Simulation summary

r2SCAN meta-GGA run on BaYCuSeS2 (space group Cmcm, #63) finished: nearest neighbours (Cu–S) = 2.32 Å, nearest neighbours (Cu–Se) = 2.50 Å, nearest neighbours (Y–S) = 2.77 Å, nearest neighbours (Ba–S) = 3.22 Å
HSE06 with spin–orbit coupling run on Ba4Nb2O9 (space group P-3m1), electrons finished: highest power factor over relaxation time (300 K) = 33 ×10¹⁰ W/(m K² s), highest power factor over relaxation time (600 K) = 62 ×10¹⁰ W/(m K² s), highest power factor over relaxation time (900 K) = 80 ×10¹⁰ W/(m K² s)
r2SCAN with spin–orbit coupling run on RbAuC2 (space group P4/mmm, #123) finished: valence spin splitting = 0.00 meV, valence spin splitting coefficient α = 0.00 eV Å, conduction spin splitting = 0.00 meV, conduction spin splitting coefficient α = 0.00 eV Å
r2SCAN meta-GGA run on Ta2GeSi3 (space group P4mm), (001) surface finished: surface energy = 1.52 J/m2
HSE06 with spin–orbit coupling run on Sr2Zn2Sb2O (space group P63/mmc) finished: undoped conductivity over relaxation time (600 K) = 0.00066 ×10¹⁸ per Ω m s, undoped conductivity over relaxation time (900 K) = 0.024 ×10¹⁸ per Ω m s
PET-MAD-S 1.6 (machine-learned potential) run on Sn2Si3C4Ge (space group P3m1), +0.5% uniaxial strain along [11-20] finished: volume = 14.5 Å³/atom
r2SCAN meta-GGA run on LuB12 (space group Fm-3m) finished: states at the Fermi level per eV per atom of its element (Lu 5d) = 0.20, states at the Fermi level per eV per atom of its element (Lu 4f) = 0.006, states at the Fermi level per eV per atom of its element (B 2p) = 0.058
r2SCAN meta-GGA run on ruarsite (RuAsS) finished: rms displacement at 298 K (S, a) = 0.058 Å, rms displacement at 298 K (S, b) = 0.057 Å, rms displacement at 298 K (S, c) = 0.057 Å
PET-MAD-S 1.6+D3(BJ) (machine-learned potential) run on Sb2Si3S9 (space group P63/m) finished: volume = 25.7 Å³/atom
r2SCAN meta-GGA run on La2Rh2Ag (space group P2/m), -2.4% biaxial strain in the (001) plane finished: lowest optical phonon at the zone centre (negative if imaginary) = 47.78 cm⁻¹
DD-RSH-CAM run on SrSeO3 (space group P21/m, #11), native O interstitial finished: transition level above valence band (+2/0) = 1.62 eV, transition level below conduction band (+2/0) = 5.18 eV, transition level above valence band (0/-1) = 3.42 eV, transition level below conduction band (0/-1) = 3.37 eV, transition level above valence band (-1/-2) = 4.61 eV, transition level below conduction band (-1/-2) = 2.19 eV
HSE06 hybrid DFT run on PtS2Cl2 (space group C2/m, #12) finished: theoretical least direct gap = 1.44 eV, theoretical band gap with spin-orbit coupling = 1.49 eV, theoretical least direct gap with spin-orbit coupling = 1.50 eV
r2SCAN shifted to the HSE06 gap run on CsNpO4 (space group P4/mmm) finished: refractive index at 589 nm (across c) = 2.37, refractive index at 589 nm (along c) = 2.05
r2SCAN+U run on Ca2MnRhO6 (space group C2/m) finished: net magnetic moment = 0.40 μB/atom
r2SCAN+rVV10 run on Sr3Ga2As4 (space group C2/m, #12) finished: theoretical band gap = 0.00 eV
r2SCAN meta-GGA run on V2AlC MAX phase (space group P63/mmc, #194) finished: rms displacement along one axis at 0 K (V) = 0.036 Å, rms displacement along one axis at 0 K (Al) = 0.049 Å, rms displacement along one axis at 0 K (C) = 0.049 Å
r2SCAN meta-GGA run on SrMg2Ga4Al (space group R-3m) finished: interband ε2 (0.5 eV) = 104, interband ε2 (0.75 eV) = 104, interband ε2 (1 eV) = 59, interband ε2 (1.25 eV) = 40, interband ε2 (1.5 eV) = 31, interband ε2 (2 eV) = 27
r2SCAN+U run on Ca3FeRhO6 (space group R-3c, #167) finished: electron density of states mass = 12 m_e, effective density of conduction states at 300 K = 1e+21 per cm³, distance to the next conduction band of its spin = 0.00 eV, hole mass = 3.7 m_e, hole density of states mass = 4.1 m_e, effective density of valence states at 300 K = 2.1e+20 per cm³
r2SCAN+rVV10 run on cubic La2O3(110)/Ge(110) junction finished: work of separation = 1.40 J/m², shortest distance across = 1.85 Å, interface dipole = -2.38 eV
r2SCAN+rVV10 run on AgTa2S4 (space group P3m1) finished: volume = 18.6 Å³/atom
optB88-vdW run on Pd2AuSn (space group P4/mmm, #123) finished: elastic constant C13 = 135.7 GPa, elastic constant C33 = 154.0 GPa, elastic constant C44 = 48.98 GPa, Poisson's ratio (Hill average) = 0.419, longitudinal speed of sound in a polycrystal = 3.651 km/s, transverse speed of sound in a polycrystal = 1.363 km/s
r2SCAN meta-GGA run on Ru5Pt (space group Amm2, #38) finished: unscreened plasma energy of free electrons = 6.12 eV, least unscreened plasma energy over polarisations = 4.80 eV, lowest plasmon = 10.55 eV, plasmonic quality −ε1/ε2 at 633 nm = 0.16, sunlight absorbed by an opaque piece = 26 %, daylight through a 10 nm film = 7 %
r2SCAN+U run on Li6MnFe3(PO4)6 (space group P1, #1) finished: nearest neighbours (P–O) = 1.51 Å, nearest neighbours (Fe–O) = 1.90 Å, nearest neighbours (Mn–O) = 1.91 Å, nearest neighbours (Li–O) = 1.93 Å
r2SCAN meta-GGA run on Ti3Bi (space group Pm-3n) finished: density of states within about 0.2 eV of the Fermi level = 1.718 states/eV per atom